DFT results

orthorhombic Y4AgAu3Te2 (#44) by r2SCAN => ΔHf -0.98 eV per atom
monoclinic CsPu2Cl6 (#12) by r2SCAN+rVV10 => ΔHf -2.41 eV per atom
tetragonal FePd6Pt (#123) by r2SCAN => ΔHf -0.10 eV per atom
rhombohedral ScMg3Pd3 (#160) by r2SCAN => ΔHf -0.62 eV per atom
cattiite (Mg3(PO4)2·22H2O) by r2SCAN+rVV10 => ΔHf -1.38 eV per atom
Na10Se4S (I4/m) by r2SCAN+rVV10 => ΔHf -1.25 eV per atom
monoclinic Pr4Mg3Ru2 (#10) by r2SCAN => ΔHf -0.14 eV per atom
monoclinic Sc2Zr4In3N3 (#15) by r2SCAN => ΔHf -1.28 eV per atom